Calculated properties

GGA-PBEsol run on NaGdSe2 in R-3m finished: unit cell volume (hexagonal axes) = 304.8 Å³, number of formula units Z = 3, volume per atom = 25.40 Å³
r²SCAN run on Ir4As4TeSe3 in R3, #146 finished: unit cell volume (hexagonal axes, 36 atoms) = 659.8 Å³
MACE-MPA-0 (machine-learned potential) run on Y6Co4AgAu in I4/mmm finished: unit cell volume (24 atoms) = 494.1 Å³
PBE+D3(BJ) run on Al2AsP in P4/mmm, #123 finished: unit cell volume = 67.49 Å³, number of formula units Z = 1
HISS run on MgPt5Sn intermetallic in P4/mmm, #123 finished: unit cell volume = 117.0 Å³, number of formula units Z = 1
GFN1-xTB (tight binding) run on B4As3P in P-43m finished: unit cell volume = 102.4 Å³, number of atoms in the cell = 8
DFT-LDA run on Al2TeSe in P63mc finished: unit cell volume = 216.4 Å³, number of formula units Z = 2
r²SCAN run on TaFeCo2 in Fm-3m finished: unit cell volume = 207.5 Å³, number of atoms in the cell = 16